With a study of an altermagnet's splitting in HSE06 (with r2SCAN+rVV10's k-mesh correction), we obtain for ordered CoI1.5Cl0.5 in No. 4 (remark: from a coarse k-mesh) a mean AM spin splitting at the HSE06 level of 0.025 eV.